DFT results

With r²SCAN+rVV10, we obtain for MoNbS4 in P-6m2, no. 187 a plasma frequency of 0.82 eV, a rms Fermi velocity of 1.73 ×10⁵ m/s, a resistivity times mean free path of 159 ×10⁻¹⁶ Ω m², a lowest plasma frequency of 0.80 eV, a highest plasma frequency of 0.86 eV and a resistivity times mean free path along best axis of 141 ×10⁻¹⁶ Ω m². With r²SCAN+rVV10, we obtain for Rb2SiSeS2 in C2/m, no. 12 an energy above hull of 0.0 meV/atom, a cohesive energy of 3.82 eV/atom and a density of 3.14 g/cm³. Calculations on C2H4N8O2Rb2 in P21/c with r²SCAN+rVV10 yield a nearest neighbours (O–H) of 0.98 Å, a nearest neighbours (N–N) of 1.31 Å, a nearest neighbours (C–N) of 1.34 Å and a nearest neighbours (Rb–O) of 2.93 Å. Calculations on VCuS3 in Pnma, no. 62 with r2SCAN yield a shear modulus of 25.0 GPa, a Young's modulus of 64.4 GPa, a Poisson ratio of 0.29, a density of 3.88 g/cm³, a hydrostatic bulk modulus of 48.7 GPa and a universal anisotropy index of 1.1. Calculations on IrK2S2 in Immm, no. 71 with r2SCAN yield a net moment of 0.0 μB per atom. Calculations on F_Te in ordered AgAlTe0.5S1.5 in C2, no. 5 with HSE06 yield a transition level above valence band (+1/-1) of 1.97 eV and a transition level below conduction band (+1/-1) of 0.63 eV. Calculations on p-type conduction in HgSrO2 in R-3m, no. 166 with r²SCAN + spin-orbit coupling yield a Seebeck coefficient at 300 K (doping 1e+18 per cm³) of 574 μV/K, a Seebeck coefficient at 300 K (doping 1e+19 per cm³) of 378 μV/K, a Seebeck coefficient at 300 K (doping 1e+20 per cm³) of 202 μV/K and a Seebeck coefficient at 300 K (doping 1e+21 per cm³) of 109 μV/K. With r2SCAN, we obtain for the (10-10) surface of Hf6AgSb2 in P-62m (20.0 Å film) a mean distance to the nearest neighbour of 2.855 Å, a distance between the film's outermost nuclei of 18.25 Å and a shortest distance between two atoms of 2.702 Å. With optB88-vdW, we obtain for ZnZr2 in I4/mmm, no. 139 a volume of 21 Å³ per atom. Calculations on Ru2Mg3Y2 in C2/m, no. 12 with r2SCAN yield a resistivity times mean free path along worst axis of 25.6 ×10⁻¹⁶ Ω m². With HSE06 + spin-orbit coupling, we obtain for conduction electrons in verbeekite (PdSe2) a highest power factor over relaxation time (300 K) of 20 ×10¹⁰ W/(m K² s), a highest power factor over relaxation time (600 K) of 53 ×10¹⁰ W/(m K² s) and a highest power factor over relaxation time (900 K) of 88 ×10¹⁰ W/(m K² s). With r²SCAN+rVV10, we obtain for glassy Zr0.69Y0.31O1.845 (remark: a learned potential made the glass) a harmonic heat capacity (100 K) of 0.181 J/(g K), a harmonic heat capacity (150 K) of 0.283 J/(g K), a harmonic heat capacity (200 K) of 0.361 J/(g K), a harmonic heat capacity (250 K) of 0.417 J/(g K), a harmonic heat capacity (300 K) of 0.457 J/(g K) and a harmonic heat capacity (400 K) of 0.506 J/(g K). Calculations on VScCsBr6 in P312, no. 149 with r²SCAN+U+rVV10 yield a calculated band gap of 2.2 eV. Calculations on half-Heusler PtTiGe (at 3 GPa) with r²SCAN-L yield a volume of 17 Å³ per atom. Calculations on CsNa3TiO4 in P-1 with r2SCAN yield an elastic constant (C44) of 21.4 GPa, an elastic constant (C55) of 21.8 GPa, an elastic constant (C66) of 26.1 GPa, an elastic constant (C14) of 3.8 GPa, an elastic constant (C15) of 7.5 GPa and an elastic constant (C16) of 4.0 GPa. With r²SCAN+rVV10, we obtain for C14H8ClCuN5O4 in Cc, no. 9 an elastic constant (C46) of -3.3 GPa. Calculations on MgAl2Se4(0001) [R-3m] covered by LaRh2(111) [Fd-3m] with r²SCAN+rVV10 with HSE06 band edges (remark: this method failed a lab check: a barrier's change between two metals on one substrate) yield an electron barrier of -0.06 eV and a hole barrier of 2.02 eV. With r²SCAN+U, we obtain for U2O9P2 in Cmce, no. 64 a volume of 16 Å³ per atom. Calculations on VTi2O5 in P21/m, no. 11 with r²SCAN+U (remark: the magnetic order is undecided) yield a largest atomic moment of 1.50 μB, a magnetisation of 0.00 T and a lead of parallel spins over the best other order of -0.1 meV per magnetic atom. With r2SCAN, we obtain for Al3CoSc3Ge2 in P-62m, no. 189 a shear modulus of 87.4 GPa, a Young's modulus of 207 GPa, a Poisson ratio of 0.19, a density of 4.62 g/cm³, a hydrostatic bulk modulus of 110 GPa and a universal anisotropy index of 0.15. With HSE06, we obtain for the (110) surface of Na2UO2(BO3) in Cmcm (ending in O over O, from the bulk band edges) a surface ionization energy of 5.6 eV. With PBEsol, we obtain for In2Y2S in R-3m, no. 166 an energy of formation of -1.0 eV per atom. Calculations on ZnCuRhMg in F-43m, no. 216 with r2SCAN yield a reflectance (450 nm) of 48 %, a reflectance (550 nm) of 58 %, a reflectance (633 nm) of 64 % and a reflectance (650 nm) of 65 %. Calculations on a neutral O interstitial in Cs2KCdF6 in C2/m (30-atom cell, from the pure elements) with HSE06 (remark: doubtful: it includes the strain energy of another functional's geometry) yield a defect formation energy of 2.0 eV.